{"compound": "Ta2Ru2SbAs", "space_group": "Pm", "method": "DFT-r2SCAN", "average Bader volume per Ta atom [Å³]": 15.3, "average Bader volume per Ru atom [Å³]": 19.1, "average Bader volume per Sb atom [Å³]": 22.0, "average Bader volume per As atom [Å³]": 19.7}
{"compound": "P2 Pd1 Rb4 S8", "space_group": "P1̄, no. 2", "method": "r2SCAN+rVV10", "average Bader volume per Rb atom [Å³]": 27.9, "average Bader volume per Pd atom [Å³]": 19.8, "average Bader volume per P atom [Å³]": 10.2, "average Bader volume per S atom [Å³]": 32.2}
{"compound": "F4 Sn1 Sr1", "space_group": "P4/mmm, no. 123", "method": "DFT-r2SCAN", "average Bader volume per Sr atom [Å³]": 16.4, "average Bader volume per Sn atom [Å³]": 19.2, "average Bader volume per F atom [Å³]": 15.3}
{"compound": "Fr4RhO4", "space_group": "C2/m", "method": "r2SCAN+rVV10", "average Bader volume per Fr atom [Å³]": 36.9, "average Bader volume per Rh atom [Å³]": 17.9, "average Bader volume per O atom [Å³]": 15.8}
{"compound": "H2 Pb1 S2", "space_group": "Pm, no. 6", "method": "DFT-r2SCAN", "average Bader volume per Pb atom [Å³]": 27.1, "average Bader volume per H atom [Å³]": 7.0, "average Bader volume per S atom [Å³]": 31.0}
{"compound": "Ag1 Sr2", "space_group": "C2/m, no. 12", "method": "DFT-r2SCAN", "average Bader volume per Sr atom [Å³]": 34.6, "average Bader volume per Ag atom [Å³]": 50.6}
{"compound": "F8 Li1 Na1 Tl2", "space_group": "P2/m, no. 10", "method": "DFT-r2SCAN", "average Bader volume per Na atom [Å³]": 7.7, "average Bader volume per Li atom [Å³]": 3.5, "average Bader volume per Tl atom [Å³]": 14.2, "average Bader volume per F atom [Å³]": 13.8}
{"compound": "Mn1 Ru1 Si2 Y1", "space_group": "I4̄m2, no. 119", "method": "DFT-r2SCAN", "average Bader volume per Y atom [Å³]": 14.8, "average Bader volume per Mn atom [Å³]": 12.5, "average Bader volume per Ru atom [Å³]": 19.9, "average Bader volume per Si atom [Å³]": 17.1}
{"compound": "Ir1 Ni2 W1", "space_group": "Pmmn, no. 59", "method": "DFT-r2SCAN", "average Bader volume per W atom [Å³]": 12.9, "average Bader volume per Ni atom [Å³]": 10.5, "average Bader volume per Ir atom [Å³]": 16.6}
{"compound": "In1 La1 Pd1 Zn2", "space_group": "Imm2, no. 44", "method": "DFT-r2SCAN", "average Bader volume per La atom [Å³]": 23.1, "average Bader volume per Pd atom [Å³]": 23.5, "average Bader volume per Zn atom [Å³]": 18.3, "average Bader volume per In atom [Å³]": 22.3}
{"compound": "As1 Cu1 Pd1", "space_group": "I4mm, no. 107", "method": "DFT-r2SCAN", "average Bader volume per Pd atom [Å³]": 15.9, "average Bader volume per Cu atom [Å³]": 11.5, "average Bader volume per As atom [Å³]": 16.5}
{"compound": "P3 Ti4", "space_group": "I4̄3d, no. 220", "method": "DFT-r2SCAN", "average Bader volume per Ti atom [Å³]": 10.1, "average Bader volume per P atom [Å³]": 20.4}
{"compound": "Ag3 Al1 Au4", "space_group": "P4/mmm, no. 123", "method": "DFT-r2SCAN", "average Bader volume per Ag atom [Å³]": 16.1, "average Bader volume per Au atom [Å³]": 20.6, "average Bader volume per Al atom [Å³]": 5.9}
{"compound": "Cl4 Cs2 Pb1", "space_group": "I4/mmm, no. 139", "method": "r2SCAN+rVV10", "average Bader volume per Cs atom [Å³]": 41.1, "average Bader volume per Pb atom [Å³]": 22.5, "average Bader volume per Cl atom [Å³]": 36.8}
{"compound": "Br5 Li1 Pu1 Rb2", "space_group": "Cmc2₁, no. 36", "method": "r2SCAN+U", "average Bader volume per Rb atom [Å³]": 29.4, "average Bader volume per Li atom [Å³]": 4.0, "average Bader volume per Pu atom [Å³]": 25.6, "average Bader volume per Br atom [Å³]": 44.7}
{"compound": "Lu2Au", "space_group": "Pnma", "method": "DFT-r2SCAN", "average Bader volume per Lu atom [Å³]": 17.5, "average Bader volume per Au atom [Å³]": 37.6}
{"compound": "Ba2 Nb1 O6 Tb1", "space_group": "I4/m, no. 87", "method": "DFT-r2SCAN", "average Bader volume per Ba atom [Å³]": 22.9, "average Bader volume per Tb atom [Å³]": 13.3, "average Bader volume per Nb atom [Å³]": 8.8, "average Bader volume per O atom [Å³]": 14.0}
{"compound": "Ba2 P1", "space_group": "Pnnm, no. 58", "method": "r2SCAN+rVV10", "average Bader volume per Ba atom [Å³]": 44.5, "average Bader volume per P atom [Å³]": 48.0}
{"compound": "Ca6 N1 P2", "space_group": "P2₁/c, no. 14", "method": "r2SCAN+rVV10", "average Bader volume per Ca atom [Å³]": 17.1, "average Bader volume per P atom [Å³]": 42.8, "average Bader volume per N atom [Å³]": 20.6}
{"compound": "Cu2 Sn2 Th1", "space_group": "P4/nmm, no. 129", "method": "DFT-r2SCAN", "average Bader volume per Th atom [Å³]": 24.7, "average Bader volume per Cu atom [Å³]": 16.0, "average Bader volume per Sn atom [Å³]": 23.6}
{"compound": "Co6 Fe1 Ti1", "space_group": "P4/mmm, no. 123", "method": "DFT-r2SCAN", "average Bader volume per Ti atom [Å³]": 8.9, "average Bader volume per Fe atom [Å³]": 10.5, "average Bader volume per Co atom [Å³]": 11.9}
{"compound": "Tl2CaF8", "space_group": "C2/m", "method": "DFT-r2SCAN", "average Bader volume per Tl atom [Å³]": 14.6, "average Bader volume per Ca atom [Å³]": 12.2, "average Bader volume per F atom [Å³]": 16.1}
{"compound": "Ba4GaI2Br", "space_group": "P2/m", "method": "r2SCAN+rVV10", "average Bader volume per Ba atom [Å³]": 32.4, "average Bader volume per Ga atom [Å³]": 52.7, "average Bader volume per I atom [Å³]": 53.2, "average Bader volume per Br atom [Å³]": 40.8}
{"compound": "Au1 Fe5 Pd6", "space_group": "Immm, no. 71", "method": "DFT-r2SCAN", "average Bader volume per Fe atom [Å³]": 11.0, "average Bader volume per Pd atom [Å³]": 16.1, "average Bader volume per Au atom [Å³]": 18.1}